Formula	Symmetry	Theory	Refractive index at long wavelengths	Electronic permittivity	Refractive index at 589 nm	Birefringence at long wavelengths	Birefringence at 589 nm	Onset of direct absorption at 1 per μm [eV]
GeSeF	C2/m, No. 12	r2SCAN+rVV10 shifted to the HSE06 gap	2.20	4.82	2.32	0.615	0.721	3.00